Computed values

r2SCAN with HSE06 band edges run on orthorhombic Ga3Al2P3S3 [No. 25], phosphorus-on-sulfur antisite defect (P_S), 2h site at (0.5, 0.34, 0.73) (remark: further charges may be stable) finished: emission width at 300 K (electron capture at charge 0) = 0.36 eV